Calculated properties

Calculations on Be vacancy in BaBe2Si2O7 [Pmn21] with r2SCAN with HSE06 band edges (remark: further charges may be stable) yield an emission width at 300 K (electron capture at charge -1) of 0.72 eV. Calculations on Y on Cd's site in CdPdF6 [R-3] with r2SCAN with HSE06 band edges (remark: further charges may be stable) yield an emission width at 300 K (hole capture at charge 0) of 0.61 eV. Calculations on a Cl substitutional on S in FePS [#14] with r2SCAN with HSE06 band edges yield an emission width at 300 K (hole capture at charge 0) of 0.24 eV. With r2SCAN+rVV10 with HSE06 band edges, we obtain for a S monovacancy in Cs₃Tb₂DyS₆ [#12] (Wyckoff position 4i (0.23, 0, 0.68)) (remark: further charges may be stable) an emission width at 300 K (hole capture at charge +1) of 0.45 eV. Calculations on Sb on Sn's site in Al2Sn(BO3)2F2 [I41/amd] with r2SCAN with HSE06 band edges (remark: further charges may be stable) yield an emission width at 300 K (hole capture at charge 0) of 0.85 eV. Calculations on a C substitutional on N in BaMg₃TiN₄ [#8] (at (0.62, 0, 0.37), Wyckoff 2a) with r2SCAN with HSE06 band edges yield an emission width at 300 K (electron capture at charge 0) of 0.46 eV. With r2SCAN with HSE06 band edges, we obtain for a F substitutional on O in AlTaO₄ [#109] (Wyckoff site 8b, x = 0, y = 0.2, z = 0.25) (remark: further charges may be stable) an emission width at 300 K (hole capture at charge 0) of 0.72 eV. Calculations on a Li substitutional on Ca in CaAl₂SiO₆ [#9] with r2SCAN with HSE06 band edges (remark: further charges may be stable) yield an emission width at 300 K (electron capture at charge 0) of 0.80 eV.